First-principles data

Within DFT-PBEsol, hexagonal Ti2Co3Ge [P6_3/mmc] (cell parameters taken from Hf2Co3Ge) is found to have an average DOS within approximately ±0.4 eV of the Fermi level of 1.317 states/eV per atom.
The (111) surface of half-Heusler MgNiBi was studied in RPA, on RPBE's structures, where its adsorption energy of CO in the random phase approximation equals -1.49 eV.
Within r2SCAN with HSE06 band edges, antisite In on the Mg sublattice in tetragonal AgMg2InS4 [I-42m] (Δμ at the growth limit of lowest defect ΔHf) (remark: further charges may be stable) is found to have a formation energy for EF in the middle of the band gap of -0.01 eV.
Within r2SCAN with spin–orbit coupling, positive charge carriers (holes) in orthorhombic ordered CaTe0.8Se0.2 [Immm] is found to have a (S²σ/τ)_max at T = 300 K of 4.3 ×10¹⁰ W/(m K² s), a (S²σ/τ)_max at T = 600 K of 12 ×10¹⁰ W/(m K² s) and a (S²σ/τ)_max at T = 900 K of 20 ×10¹⁰ W/(m K² s).